PBEsol gives Co3Pt2Fe3 (P-4m2) a cell volume V of 96.42 Å³, a number of formula units Z of 1 and a volume per atom of 12.05 Å³. r2SCAN gives CdPb4STe4 (R-3m) a cell volume V (hexagonal axes, 30 atoms) of 950.5 Å³. HSE06+D3 predicts that C4H5BrClN3 (P-1) has a cell volume V (Z = 2) of 343.0 Å³. r2SCAN predicts that BiNa2LiBr6 (R3) has a cell volume V (hexagonal axes, Z = 3) of 939.1 Å³. MACE-MPA-0 (machine-learned potential) predicts that Cu2PtCo (Pmmm) has a cell volume V (Z = 1) of 51.32 Å³ and a volume per atom of 12.83 Å³. r2SCAN predicts that NbAlPbLaO6 (F-43m) has a cell volume V of 483.4 Å³ and a number of atoms in the cell of 40. SevenNet-0 (machine-learned potential) gives BiHgNa2 (Cmcm) (remark: doubtful: it relaxed to a cell whose proportions differ from the given one's by over 8%) a cell volume V of 485.5 Å³ and a number of formula units Z of 4. r2SCAN predicts that Cu2InScO4 (C2/m) has a cell volume V (16 atoms) of 211.7 Å³. PBEsol gives β-Sn a cell volume V of 107.4 Å³ and a number of atoms in the cell of 4. PET-OMat-S (machine-learned potential) predicts that MoWGe2Si2 (C2/m) has a cell volume V of 173.7 Å³, a number of formula units Z of 2 and a volume per atom of 14.48 Å³. r2SCAN predicts that Zn2Pd8V (C2/m) has a cell volume V (22 atoms) of 319.7 Å³ and a volume per atom of 14.53 Å³. PBE predicts that Sn2Sb2SeTe4 (Cm) has a cell volume V of 606.4 Å³ and a number of atoms in the cell of 18. r2SCAN gives Ni5FeSi (P4/mmm) a cell volume V (Z = 1) of 79.73 Å³. r2SCAN+U predicts that V7O12 (R3c) has a cell volume V (hexagonal axes) of 1196 Å³, a number of atoms in the cell of 114 and a volume per atom of 10.49 Å³. LDA gives MnPt3O8 (R-3m) (remark: not the ground state) a cell volume V (hexagonal axes) of 404.7 Å³, a number of atoms in the cell of 36 and a volume per atom of 11.24 Å³. r2SCAN predicts that Zr2ON2 (P1) has a cell volume V (Z = 8) of 522.0 Å³. r2SCAN gives GaCuHf (P6_3/mmc) a cell volume V (6 atoms) of 95.52 Å³. r2SCAN+rVV10 gives Sr2CoSnO6 (R-3) a cell volume V (hexagonal axes) of 354.9 Å³ and a number of atoms in the cell of 30. HSEsol gives AgZnPd6Fe4 (I4/mmm) a cell volume V (24 atoms) of 337.1 Å³. PBE+D3(BJ) gives NbSSe (R3m) a cell volume V (hexagonal axes) of 177.1 Å³ and a number of formula units Z of 3. PBEsol predicts that AlGa4Ir4B (C2/m) has a cell volume V (20 atoms) of 288.4 Å³. r2SCAN predicts that GaZr3Hf3Sb2 (P-62m) has a cell volume V of 193.7 Å³ and a number of atoms in the cell of 9. r2SCAN+rVV10 predicts that Bi3NaO3SICl (Pmma) has a cell volume V of 1730 Å³ and a number of formula units Z of 8. PET-OMat-S (machine-learned potential) predicts that CrK3F6 (Fm-3m) has a cell volume V of 705.3 Å³ and a number of atoms in the cell of 40.